First-principles data

crystal; symmetry; functional; result
RbHSe (rubidium hydroselenide); P-1; DFT-r2SCAN; cell volume V (6 atoms) 176.5 Å³
intermetallic BaPtGa3; I4mm; DFT (LDA); "cell volume 208.1 Å³; number of formula units Z 2"
NiAs-type zirconium monotelluride; -; DFT-r2SCAN; "unit cell volume 96.56 Å³; number of atoms in the cell 4"
TiNbWRu3; P4mm; PET-MAD-S 1.6 (machine-learned potential); "unit cell volume 90.49 Å³; number of atoms in the cell 6; volume per atom 15.08 Å³"
Ca2BiTaO6 (calcium bismuth tantalum oxide); I4/m; PET-OMat-S (machine-learned potential); "volume of the conventional unit cell 288.7 Å³; number of formula units Z 2"
Co4GeSi3; R3; DFT-PBE; unit cell volume (hexagonal axes, 24 atoms) 270.2 Å³
Ag3Co4Si4 (silver cobalt silicide); I-43m; MACE-MPA-0 (machine-learned potential); unit cell volume (22 atoms) 322.3 Å³
Li2WO4; Fd-3m; PET-OMat-S (machine-learned potential); "volume of the conventional unit cell 631.5 Å³; number of formula units Z 8; volume per atom 11.28 Å³"